CoSeS (Pmn2_1); PBEsol+DMFT; maximum instantaneous local moment of a d shell 1.504 μ_B